Simulation summary

At the DFT (r2SCAN) level, BaLa<sub>2</sub>O<sub>2</sub> (space group P-3m1, #164) shows a volume of the conventional unit cell of 120.6 Å³ and a number of formula units Z of 1. According to MACE-MPA-0 (machine-learned potential), Mn<sub>5</sub>Tl<sub>2</sub>Al (space group I4/mmm, #139) (remark: not the ground state; doubtful: it relaxed to a cell whose proportions differ from the given one's by over 8%) has a volume of the conventional unit cell (16 atoms) of 251.8 Å³. At the DFT-PBEsol level, Sr<sub>4</sub>Li<sub>3</sub>AgTe<sub>4</sub>F<sub>4</sub> (space group I-42m, #121) shows a volume of the unit cell of 688.1 Å³ and a number of atoms in the cell of 32. At the r2SCAN+U+rVV10 level, TiOF (space group Pmmn, #59) shows a unit cell volume (6 atoms) of 67.68 Å³.